{"compound": "Hf6NiAl2", "space_group": "P-62m", "method": "r2SCAN meta-GGA", "average interband ε₂ between 800 and 2500 nm": 25}
{"compound": "TiCu6Zn", "space_group": "C2/m", "method": "r2SCAN meta-GGA", "average interband ε₂ between 800 and 2500 nm": 41}
{"compound": "LaPtAl3", "space_group": "Pnma", "method": "r2SCAN meta-GGA", "average interband ε₂ between 800 and 2500 nm": 30}
{"compound": "Ho3CrB7", "space_group": "Cmcm", "method": "r2SCAN meta-GGA", "average interband ε₂ between 800 and 2500 nm": 18}